{"formula": "In3Al2P3Sb2", "sg": "No. 160", "xc": "PBEsol", "lowest optical phonon frequency at Γ (imaginary shown as negative) [cm^-1]": 28.45}
{"formula": "SrAg4P2", "sg": "R-3m", "xc": "HSE06", "lowest optical phonon frequency at Γ (imaginary shown as negative) [cm^-1]": 42.65}